We ran r²SCAN+rVV10 on C11H6F5NO2 (space group P-1) and found that its occupation n_2p per N atom is 3.2, its centroid of the occupied N 2p PDOS (E_VBM = 0) is -5.97 eV, its occupation n_2p per F atom is 5.1 and its centroid of the occupied F 2p PDOS (E_VBM = 0) is -6.60 eV.

When titanium monofluoride (TiF) (space group R-3m) is calculated with r²SCAN+U+rVV10, the occupation n_3d per Ti atom is 2.6, the band center ε_3d − EF of occupied Ti states is -2.00 eV, the occupation n_2p per F atom is 5.6 and the band center ε_2p − EF of occupied F states is -7.90 eV.

We ran r2SCAN on Sc3O2Se2 (space group C2/m) and found that its occupation n_3d per Sc atom is 1.5, its band center ε_3d − EF of occupied Sc states is -4.61 eV, its occupation n_2p per O atom is 5.0, its band center ε_2p − EF of occupied O states is -6.22 eV, its occupation n_4p per Se atom is 4.8 and its band center ε_4p − EF of occupied Se states is -4.52 eV.

We ran r2SCAN on Sc12Pt6Bi (space group Im-3) and found that its occupation n_6p per Bi atom is 4.1 and its band center ε_6p − EF of occupied Bi states is -3.49 eV.

We ran r2SCAN on FrTcF8 (space group P4/nmm) and found that its occupation n_4d per Tc atom is 3.8, its centroid of the occupied Tc 4d PDOS (E_VBM = 0) is -5.37 eV, its occupation n_2p per F atom is 5.4 and its centroid of the occupied F 2p PDOS (E_VBM = 0) is -2.07 eV.

When Sr2MgIn3Al4 (space group P-4m2) is calculated with r2SCAN, the occupation n_5s per In atom is 1.1, the band center ε_5s − EF of occupied In states is -6.47 eV, the occupation n_5p per In atom is 2.6, the band center ε_5p − EF of occupied In states is -3.03 eV, the occupation n_3p per Al atom is 2.5 and the band center ε_3p − EF of occupied Al states is -2.85 eV.

When Pb3BrCl5 (space group C2/m) is calculated with r²SCAN+rVV10, the occupation n_6s per Pb atom is 2.0, the centroid of the occupied Pb 6s PDOS (E_VBM = 0) is -6.17 eV, the occupation n_6p per Pb atom is 1.2, the occupation n_4p per Br atom is 5.4, the centroid of the occupied Br 4p PDOS (E_VBM = 0) is -1.54 eV and the occupation n_3p per Cl atom is 5.5.

We ran r2SCAN on Sc2MnInC (space group P4/mmm) and found that its occupation n_5p per In atom is 2.7, its band center ε_5p − EF of occupied In states is -2.08 eV, its occupation n_2p per C atom is 3.6 and its band center ε_2p − EF of occupied C states is -3.12 eV.

When ordered Hf0.75Zr0.25Rh (space group R-3m) is calculated with r2SCAN, the occupation n_5d per Hf atom is 2.8, the band center ε_5d − EF of occupied Hf states is -3.21 eV, the occupation n_4d per Zr atom is 2.9, the band center ε_4d − EF of occupied Zr states is -2.50 eV, the occupation n_4d per Rh atom is 8.3 and the band center ε_4d − EF of occupied Rh states is -3.29 eV.

When CsNaCeCl6 (space group P-31c) is calculated with r²SCAN+rVV10, the occupation n_5p per Cs atom is 6.0, the centroid of the occupied Cs 5p PDOS (E_VBM = 0) is -5.41 eV, the occupation n_5d per Ce atom is 2.0, the occupation n_4f per Ce atom is 0.9, the centroid of the occupied Ce 4f PDOS (E_VBM = 0) is -0.49 eV and the occupation n_3p per Cl atom is 5.5.

When Ba4Nd4Zn3PtO15 (space group P63mc) is calculated with r2SCAN, the occupation n_5p per Ba atom is 5.9, the centroid of the occupied Ba 5p PDOS (E_VBM = 0) is -11.36 eV, the occupation n_5d per Nd atom is 1.3, the centroid of the occupied Nd 5d PDOS (E_VBM = 0) is -2.86 eV, the occupation n_3d per Zn atom is 9.9 and the centroid of the occupied Zn 3d PDOS (E_VBM = 0) is -5.09 eV.

We ran r²SCAN+rVV10 on CsRbCuP (space group P21/m) and found that its occupation n_5p per Cs atom is 5.9, its centroid of the occupied Cs 5p PDOS (E_VBM = 0) is -10.18 eV, its occupation n_4p per Rb atom is 6.0, its centroid of the occupied Rb 4p PDOS (E_VBM = 0) is -12.55 eV, its occupation n_3d per Cu atom is 9.8 and its centroid of the occupied Cu 3d PDOS (E_VBM = 0) is -2.28 eV.

We ran r2SCAN on Na2Ca3Al2F14 (space group I213) and found that its occupation n_3p per Al atom is 0.5, its centroid of the occupied Al 3p PDOS (E_VBM = 0) is -2.73 eV, its occupation n_2p per F atom is 5.7 and its centroid of the occupied F 2p PDOS (E_VBM = 0) is -1.27 eV.

When Sc8PtGa2 (space group C2/m) is calculated with r2SCAN, the occupation n_3d per Sc atom is 1.8, the band center ε_3d − EF of occupied Sc states is -1.35 eV, the occupation n_5d per Pt atom is 8.9, the band center ε_5d − EF of occupied Pt states is -4.27 eV, the occupation n_4s per Ga atom is 1.3 and the band center ε_4s − EF of occupied Ga states is -6.55 eV.

We ran r2SCAN on Sr2PtSi3 (space group P6/mmm) and found that its occupation n_5d per Pt atom is 9.2, its band center ε_5d − EF of occupied Pt states is -3.42 eV, its occupation n_3p per Si atom is 3.3 and its band center ε_3p − EF of occupied Si states is -2.83 eV.

We ran r²SCAN+rVV10 on Sr3TlBi2 (space group Immm) and found that its occupation n_6s per Tl atom is 1.8, its band center ε_6s − EF of occupied Tl states is -6.13 eV, its occupation n_6p per Tl atom is 2.1, its band center ε_6p − EF of occupied Tl states is -1.53 eV, its occupation n_6s per Bi atom is 1.8 and its band center ε_6s − EF of occupied Bi states is -10.01 eV.